C6H18N2O6P2 in P21/c by r2SCAN+rVV10 -> principal EFG component Vzz at the P site -2.42 ×10²¹ V/m², quadrupole asymmetry parameter for phosphorus 0.91, principal EFG component Vzz at the N site -4.01 ×10²¹ V/m², quadrupole asymmetry parameter for nitrogen 0.18, absolute value of the nuclear quadrupole coupling constant of nitrogen 1.98 MHz, highest nuclear quadrupole resonance frequency of nitrogen 1.58 MHz
VRh8 in I4/mmm by r2SCAN -> principal EFG component Vzz at the V site -0.33 ×10²¹ V/m², quadrupole asymmetry parameter for vanadium 0.00, absolute value of the nuclear quadrupole coupling constant of vanadium 0.417 MHz, highest nuclear quadrupole resonance frequency of vanadium 0.089 MHz
MgZrAuIn in Pmmm by r2SCAN -> principal EFG component Vzz at the Mg site 1.48 ×10²¹ V/m², quadrupole asymmetry parameter for magnesium 0.14, absolute value of the nuclear quadrupole coupling constant of magnesium 7.14 MHz, highest nuclear quadrupole resonance frequency of magnesium 2.13 MHz, principal EFG component Vzz at the Zr site -2.86 ×10²¹ V/m²
Nb6CoGa in Pm-3 by r2SCAN -> principal EFG component Vzz at the Nb site 13.7 ×10²¹ V/m², quadrupole asymmetry parameter for niobium 0.41, absolute value of the nuclear quadrupole coupling constant of niobium 106 MHz, highest nuclear quadrupole resonance frequency of niobium 17.4 MHz, principal EFG component Vzz at the Co site 0.67 ×10²¹ V/m², quadrupole asymmetry parameter for cobalt 0.64
HfAgIn in Cmcm by r2SCAN -> principal EFG component Vzz at the Hf site -7.29 ×10²¹ V/m², quadrupole asymmetry parameter for hafnium 0.43, absolute value of the nuclear quadrupole coupling constant of hafnium 594 MHz, highest nuclear quadrupole resonance frequency of hafnium 125 MHz, principal EFG component Vzz at the Ag site 3.76 ×10²¹ V/m², quadrupole asymmetry parameter for silver 0.13
Mn7Co in Im-3m by r2SCAN -> principal EFG component Vzz at the Co site 0.00 ×10²¹ V/m²
Fe4Pt5Ga in P4/mmm by r2SCAN -> principal EFG component Vzz at the Ga site -4.30 ×10²¹ V/m², quadrupole asymmetry parameter for gallium 0.00, absolute value of the nuclear quadrupole coupling constant of gallium 17.8 MHz, highest nuclear quadrupole resonance frequency of gallium 8.88 MHz
Ca2AlTiO5 in Cc by r2SCAN+U -> principal EFG component Vzz at the Al site -2.51 ×10²¹ V/m², quadrupole asymmetry parameter for aluminum 0.33, absolute value of the nuclear quadrupole coupling constant of aluminum 8.89 MHz, highest nuclear quadrupole resonance frequency of aluminum 2.61 MHz, principal EFG component Vzz at the Ti site 3.88 ×10²¹ V/m², quadrupole asymmetry parameter for titanium 0.56